Calculated properties

Crystal, Symmetry, Functional, Result
Ti2RuIr, P4/mmm, DFT (r2SCAN), unscreened Drude plasma energy 4.86 eV; unscreened plasma energy (minimum over polarisation directions) 4.16 eV; lowest plasmon energy 11.36 eV; total solar absorptance of an opaque surface 44 %; daylight transmittance of a 10 nm film 15 %; spectral extent of optical hyperbolicity 0.00 eV
Hf6FeGe2, P-62m, DFT (r2SCAN), mean Fe spin moment together with the spin it induces in its surroundings 2.61 Bohr magnetons
LuPdIn, P-62m, DFT (r2SCAN), magnitude of CQ(In) 126 MHz; highest-frequency In NQR line 19.3 MHz
Er5Au2Bi, I4/mcm, DFT (r2SCAN), electron count per formula unit in the interstitial region 0.12